Calculated properties

DFT (PBEsol) predicts that NbVW₂ (Fm-3m) has a minimum optical phonon frequency ω_min at the Γ point (imaginary modes negative) of 156.3 cm-1, a λ of 0.282 and an electron mean free path (EMFP) at room temperature of 13.07 nm.
r2SCAN+rVV10 predicts that BaSn₂P₂ (R-3m) has a monolayer electron affinity χ of 3.84 eV, a monolayer thickness t (top to bottom atomic plane) of 6.99 Å, a strain ε of the layer when freed from the bulk of -2.6 %, a centre-to-centre layer separation in the crystal of 9.08 Å and a minimum interatomic separation between neighbouring layers of 3.34 Å.
MACE-MPA-0 (machine-learned potential) predicts that FeCo₂Ge (P4/mmm) has a cell volume per atom of 12 Å³/atom.
r2SCAN meta-GGA predicts that MoCrP₄ (Cm) has a density of 5.520 g/cm^3, a mean nearest-neighbour distance of 2.349 Å, a lattice parameter a of 8.320 Å, a unit-cell edge length b of 3.097 Å, a lattice parameter c of 7.288 Å and a ∠(a, c) of the conventional cell of 119.4 deg.
HSE06 hybrid DFT gives a configurationally random alloy of AlN₀.₀₇₇P₀.₉₂₃ (F-43m) a calculated band-gap energy of 2.1 eV.
r2SCAN meta-GGA predicts that Zr₃Pd₁₂In (P4/mmm) has an unscreened plasma energy of the conduction electrons of 2.61 eV, a smallest principal value of unscreened ħω_p of 2.09 eV, a ħω of the lowest plasmon of 9.30 eV, a fraction of incident sunlight absorbed by an opaque specimen of 43 %, a daylight transmission at 10 nm thickness of 9 % and a hyperbolic bandwidth of 0.00 eV.
HSE06 hybrid DFT predicts that MnTi₂Se₆ (C2/m) has a calculated band-gap energy of 0.0 eV.
r2SCAN meta-GGA gives ScMg₁₂ (I4/mmm) a bulk resistivity times mean free path along the axis where the product is largest of 20.4 ×10⁻¹⁶ Ω m².
r2SCAN meta-GGA predicts that D022 TaNi₃ ((100) plane strained biaxially by -2.4%) (remark: without LO-TO splitting) has a highest phonon wavenumber at q = 0 (without LO–TO splitting) of 263 cm-1.
r2SCAN meta-GGA gives Cd₂ZnS₃ (Imm2) a cell volume per atom of 23 Å³/atom.
rVV10 predicts that F (Fmmm) has a minimum optical phonon frequency ω_min at the Γ point (imaginary modes negative) of -45.29 cm-1.
r2SCAN meta-GGA predicts that BaSr₂LaIr (P4/mmm) has a Vzz(Sr) of -10.4 ×10²¹ V/m², an absolute value of eQV_zz/h at the strontium nucleus of 76.9 MHz, a highest nuclear quadrupole resonance frequency of strontium of 12.8 MHz and a Vzz(La) of -8.81 ×10²¹ V/m².
r2SCAN meta-GGA gives Co4Pt (Imma) a cell volume per atom of 12 Å³/atom.
r2SCAN meta-GGA predicts that Ag₂ZrF₇ (C2/c) has a ∂Eg/∂p of -7.3 meV/GPa, a calculated volume deformation potential of the band gap aV of 0.43 eV, a calculated derivative of the smallest direct gap with respect to ln V of -0.70 eV, a d ln μ/d ln V of the magnetic moment μ of 0.07 and a bulk modulus (K) of 59.7 GPa.
r2SCAN meta-GGA gives Ca₃AgGe₃ (C2/m) a CIE L* of 72, a CIE 1976 a* coordinate of 0.00, a CIELAB b* (+ yellow, − blue) of -5 and a CIELAB chroma of 5.
r2SCAN+U predicts that SrNp₄O₁₂ (C2/m) has a mean atoms-in-molecules (AIM) charge on Sr of 1.65 e, a mean atoms-in-molecules (AIM) charge on Np of 2.83 e and a mean atoms-in-molecules (AIM) charge on O of -1.08 e.
r2SCAN meta-GGA predicts that SrScIn₂ (Pmma) has a N_4d(EF) of Sr in states/(eV·Sr atom) of 0.40, a N_3d(EF) of Sc in states/(eV·Sc atom) of 1.00, a N_5s(EF) of In in states/(eV·In atom) of 0.034 and a N_5p(EF) of In in states/(eV·In atom) of 0.33.
r2SCAN meta-GGA predicts that LiDyO₂ (Pnma) (remark: 4f levels left out) has a distance to the convex hull of 0.0 meV/atom and a density of 6.77 g/cm^3.
r2SCAN, for the best-conducting or the mean polarisation predicts that KPd₂Pb₂ (C2/m) has a first plasmon energy Ep (best-conducting or mean polarisation) of 9.06 eV.
r2SCAN meta-GGA gives Zr₄TiNi (P4/mcc) a cell volume per atom of 20 Å³/atom.
HSE06 hybrid DFT predicts that holes in the valence band of NdPt₃B (P4mm) has a peak τ-scaled power factor σS²/τ at room temperature of 0.29 ×10¹⁰ W/(m K² s), a peak τ-scaled power factor σS²/τ at 600 K of 0.77 ×10¹⁰ W/(m K² s) and a peak τ-scaled power factor σS²/τ at 900 K of 1.6 ×10¹⁰ W/(m K² s).
r2SCAN meta-GGA predicts that a (100)-oriented NbCoB₂ surface (Pnma) (outermost layer 1.5 Co (out of 2 Co), subsurface Nb) has an E_vac − EF of 4.5 eV.
In experiments on unstrained Ge (diamond, Fd-3m), the highest zone-centre phonon is 300.6 cm⁻¹ (Raman). GFN1-xTB (tight binding) gives 4H-germanium (ε_[11-20] = -1.6%, uniaxial) (remark: without LO-TO splitting) a highest phonon wavenumber at q = 0 (without LO–TO splitting) of 235 cm-1.
r2SCAN+U and HSE06 gives Y₃CoO₆ (Cmc2₁) a stiffness coefficient c44 of 56.0 GPa, a stiffness coefficient c55 of 37.4 GPa and a stiffness coefficient c66 of 40.7 GPa.